Computed values

orthorhombic Mo1 Os8 Re1 (Amm2), (1 5 1) face / r²SCAN / surface energy 3.6 J/m2
triclinic Mo2 Ru1 S4 (P-1) / r²SCAN / elastic constant (C45) 0.1 GPa / elastic constant (C46) -1.2 GPa / elastic constant (C56) -1.4 GPa
cubic F6 Rb2 Ru1 Tl1 (Fm-3m) / SevenNet-l3i5 (machine-learned potential) / volume 20 Å³/atom
FeTa2O6 (P42/mnm), at 600 K / r2SCAN+U / lattice thermal conductivity (a) 3.6 W/(m K) / lattice thermal conductivity (b) 3.6 W/(m K) / lattice thermal conductivity (c) 3.2 W/(m K)
rhombohedral Bi3 In1 Se6 (R3m), T = 300 K / r2SCAN+rVV10 / frequency below which heat is carried in 100 nm grains (50%) 31 cm-1 / frequency below which heat is carried in 100 nm grains (90%) 108 cm-1
orthorhombic ordered Sc0.5Al0.5N (Pmmn), uniaxial strain ∥ [100]: -1.5% / DD-RSH-CAM / calculated smallest direct gap 2.237 eV
orthorhombic germanium selenide (100) on top of cubic calcium oxide (100) / r2SCAN+rVV10 with HSE06 band edges / valence offset (film less substrate) 2.00 eV / conduction offset (film less substrate) -1.98 eV
tetragonal Ge1 O6 Sn1 V1 (P42nm) / r2SCAN+U / largest spin moment within a sphere 0.82 μB / mean spin splitting in the top 1 eV of filled states 0.024 eV / mean spin splitting in the bottom 1 eV of empty states 0.066 eV / best other order less best altermagnet 2.2 meV per magnetic atom
monoclinic Al1 La1 O6 Sc1 Y1 (Pc), (0 1 0) face / r²SCAN / surface energy 1.4 J/m2
SrPd2Ag3 (P6/mmm) / linear response in r2SCAN / electron-phonon coupling λ in r2SCAN, with any correction for spin-orbit coupling 0.17
β′-As2Te3 (P21/m) / r2SCAN+rVV10 / elastic constant (C11) 92.3 GPa / elastic constant (C12) 18.2 GPa / elastic constant (C13) 15.7 GPa / elastic constant (C22) 77.6 GPa / elastic constant (C23) 9.1 GPa / elastic constant (C33) 22.1 GPa
rhombohedral Au2 Pd1 Zn2 (R-3m), under 4.5 GPa / PBEsol / lowest optical phonon at the zone centre (negative if imaginary) 102.7 cm⁻¹
hexagonal Ir1 Rh1 Ta1 (P63/mmc) / r²SCAN / resistivity times mean free path along worst axis 20.6 ×10⁻¹⁶ Ω m²
rhombohedral Ni5 Pd1 (R32) / EAM (force field) / volume 12 Å³/atom
tetragonal Ag1 Al1 Ca1 Ga2 (I-4m2) / r²SCAN / bulk modulus 69 GPa
thortveitite-type Y2Si2O7, (001) plane strained biaxially by +2% / r²SCAN / static permittivity 9